{"compound": "La5Bi2O12", "space_group": "C2/m", "method": "DFT (r2SCAN)", "Drude plasma energy ħΩ_p [eV]": 1.28, "Fermi-surface rms average of v_F [×10⁵ m/s]": 2.95, "resistivity–mean free path product (ρλ) [×10⁻¹⁶ Ω m²]": 90.1, "lowest free-carrier plasma energy [eV]": 0.46, "maximum Drude plasma frequency [eV]": 2.08, "ρλ product along the best axis [×10⁻¹⁶ Ω m²]": 33.9}
{"compound": "Zr3Ru", "space_group": "P4/mmm", "method": "DFT (r2SCAN)", "Drude plasma energy ħΩ_p [eV]": 4.77, "Fermi-surface rms average of v_F [×10⁵ m/s]": 4.52, "resistivity–mean free path product (ρλ) [×10⁻¹⁶ Ω m²]": 10.3, "lowest free-carrier plasma energy [eV]": 3.87, "maximum Drude plasma frequency [eV]": 5.16, "ρλ product along the best axis [×10⁻¹⁶ Ω m²]": 8.77}
{"compound": "YVSb3", "space_group": "Pbcm", "method": "DFT (r2SCAN)", "Drude plasma energy ħΩ_p [eV]": 3.35, "Fermi-surface rms average of v_F [×10⁵ m/s]": 5.58, "resistivity–mean free path product (ρλ) [×10⁻¹⁶ Ω m²]": 31.0, "lowest free-carrier plasma energy [eV]": 1.04, "maximum Drude plasma frequency [eV]": 4.26, "ρλ product along the best axis [×10⁻¹⁶ Ω m²]": 20.1}
{"compound": "GeIrTe4", "space_group": "C2/m", "method": "r2SCAN+rVV10", "Drude plasma energy ħΩ_p [eV]": 3.63, "Fermi-surface rms average of v_F [×10⁵ m/s]": 5.35, "resistivity–mean free path product (ρλ) [×10⁻¹⁶ Ω m²]": 21.4, "lowest free-carrier plasma energy [eV]": 2.98, "maximum Drude plasma frequency [eV]": 4.04, "ρλ product along the best axis [×10⁻¹⁶ Ω m²]": 17.6}